Calculated properties

Sc5Mg4Pt4 intermetallic (I4/m, no. 87)
functional: r²SCAN
remark: metallic, and in good metals electrons carry most of the heat
bulk over shear modulus: 4.13
longitudinal sound speed: 4.09 km/s
transverse sound speed: 1.75 km/s
mean sound speed: 1.98 km/s
Debye temperature: 219 K
minimum lattice thermal conductivity: 0.59 W/(m K)

cesium hexafluoroantimonate (CsSbF6) (R-3, no. 148), Si atom occupying a Sb lattice site
functional: r2SCAN with HSE06 band edges
transition level above valence band (0/-1): 4.65 eV
transition level below conduction band (0/-1): 3.20 eV

calcium palladium aluminum germanide (Ca2Pd4AlGe3) (P-4m2, no. 115)
functional: r²SCAN
quadrupole coupling size (Al): 5.27 MHz
highest NQR line (Al): 1.58 MHz

ThHfZr4Ge2O16 (P2, no. 3)
functional: r²SCAN
formation energy: -3.3 eV/atom

iron indium iridium sulfide (FeInIrS5) (P-1, no. 2)
functional: r2SCAN+rVV10
largest atomic moment: 3.33 μB
magnetisation: 0.00 T

SnGe5Se3Te3 (Cm, no. 8)
functional: GGA-PBEsol
formation energy: -0.2 eV/atom

BaLa4Cu4FeO13 (P4/m, no. 83)
functional: r2SCAN+U
rms displacement at 298 K (Ba, c): 0.102 Å
rms displacement at 298 K (Ba, perpendicular to c): 0.089 Å
rms displacement at 298 K (La, c): 0.068 Å
rms displacement at 298 K (La, perpendicular to c): 0.078 Å
rms displacement at 298 K (Cu, c): 0.060 Å
rms displacement at 298 K (Cu, perpendicular to c): 0.072 Å

Ta2CuAu intermetallic (P4mm, no. 99)
functional: r²SCAN
field gradient Vzz (Cu): -0.85 ×10²¹ V/m²
field gradient's asymmetry (Cu): 0.00
quadrupole coupling size (Cu): 4.50 MHz
highest NQR line (Cu): 2.25 MHz